According to r2SCAN with spin–orbit coupling, conduction electrons in thallium formate (TlHCO$_2$) [#52] has a Seebeck coefficient at 900 K and a carrier concentration of 1e+18 cm⁻³ of -693 μV K⁻¹, a Seebeck coefficient at 900 K and a carrier concentration of 1e+19 cm⁻³ of -496 μV K⁻¹, a Seebeck coefficient at 900 K and a carrier concentration of 1e+20 cm⁻³ of -303 μV K⁻¹ and a Seebeck coefficient at 900 K and a carrier concentration of 1e+21 cm⁻³ of -137 μV K⁻¹.
At the r²SCAN level, Cu5Au5Zn2 [C2/m] shows an absorptive part of the interband relative permittivity at 3 eV of 7.5 and an absorptive part of the interband relative permittivity at 5 eV of 4.9.
At the r2SCAN with spin–orbit coupling level, electrons in YAgSe2 [P-421m] shows a maximum PF/τ at 300 K with a Seebeck coefficient of at least 100 μV/K in magnitude of 2.5 ×10¹⁰ W/(m K² s) and a maximum PF/τ at 600 K with a Seebeck coefficient of at least 100 μV/K in magnitude of 29 ×10¹⁰ W/(m K² s).
According to r²SCAN, the neutral Si vacancy (VSi) in RuSc$_3$Si$_3$ [#62] (Wyckoff position 4c at (0.34, 0.25, 0.75), Si-rich limit) has a formation energy without structural relaxation of 3.11 eV and a total moment difference (final − initial) of 0.0 Bohr magnetons.
According to r²SCAN, AcCoGeH [#129] has an E$_{form}$ of -0.6 eV per atom.
According to r²SCAN, GeN$_4$Zn$_2$Zr [#8] has an average volume per atom of 12 Å³/atom.
At the HSE12s level, A15 AuTa$_3$ (-0.5% [001] uniaxial strain) shows a minimum optical phonon frequency ω$_{min}$ at the Γ point (imaginary modes negative) of 80.78 cm-1.
According to r2SCAN with HSE06 band edges, a F dopant on a Te site (FTe) in wurtzite beryllium telluride [#186] has an emission FWHM at 300 K for hole capture in charge state 0 of 0.39 eV.
According to GGA-PBEsol, As$_2$BaMoRu [#119] has a minimum optical phonon frequency ω$_{min}$ at the Γ point (imaginary modes negative) of 81.68 cm-1, a 300 K lattice-scattering resistivity in the basal plane of 78.79 uOhm cm, a phonon-limited resistivity along the c axis at 300 K of 487.4 uOhm cm, an electron-phonon interaction constant lambda of 0.764 and an electronic MFP λ$_e$ (T = 300 K) of 1.745 nm.
At the GGA-PBEsol level, Ni$_4$Ta [#166] shows a density of states N(E) averaged over approximately E$_F$ ± 0.2 eV of 1.553 states/eV per atom, a spin polarization near the Fermi level of -50.33 %, an isotropic shear modulus μ (Hill approximation) of 67.94 GPa, a polycrystalline Young's modulus (Hill) of 183.2 GPa, an elastic stiffness coefficient c$_{11}$ of 297.1 GPa and an elastic stiffness coefficient c$_{12}$ of 166.7 GPa.
According to r²SCAN, Rh$_3$ScTi$_2$ [#123] has a ħω_p (intraband, unscreened) of 4.22 eV, a minimum unscreened plasma energy over polarizations of 3.88 eV, an energy of the lowest-lying plasmon of 11.56 eV, an opaque-surface solar absorptance α$_{sol}$ of 44 %, a luminous transmittance of a 10 nm thick film of 29 % and a hyperbolic window width of 0.00 eV.
At the PET-OMat-S (machine-learned potential) level, Sc2Hf2CoIrCu2 [P-4m2] shows a bulk modulus K of 133 GPa.
According to GFN1-xTB (tight binding), CGe$_3$Si$_6$ [#160] has an average volume per atom of 20 Å³/atom.
According to r²SCAN, NiRhPdPt [I-4m2] has a V$_{zz}$(Ni) of -1.27 ×10²¹ V/m², a η of the EFG at Ni of 0.00, a Ni quadrupolar coupling constant C$_Q$ (absolute value) of 4.96 MHz, a maximum nickel nuclear quadrupole resonance (NQR) frequency of 2.48 MHz, a V$_{zz}$(Rh) of -1.97 ×10²¹ V/m² and a η of the EFG at Rh of 0.00.
According to r²SCAN, AuBa$_2$In$_7$ [#99] has an E$_{form}$ of -0.6 eV per atom.
According to r2SCAN+rVV10 with HSE06 band edges, a Te dopant on a Sb site (TeSb) in indium antimonide-I (at the defect's most favorable μ limit) (remark: further charges may be stable) has a formation energy in the +1 charge state with the Fermi level at the valence band maximum of -0.16 eV and a formation energy in the 0 charge state with the Fermi level at the valence band maximum of 0.20 eV.